First-principles data

| formula | symmetry | functional | field gradient Vzz (Fr) [×10²¹ V/m²] | field gradient Vzz (Rb) [×10²¹ V/m²] | field gradient Vzz (Tl) [×10²¹ V/m²] | field gradient Vzz (Cl) [×10²¹ V/m²] | field gradient's asymmetry (Cl) | quadrupole coupling size (Cl) [MHz] |
|---|---|---|---|---|---|---|---|---|
| Fr2RbTlCl6 | Fm-3m | r2SCAN+rVV10 | 0.00 | 0.00 | 0.00 | 11.8 | 0.00 | 23.3 |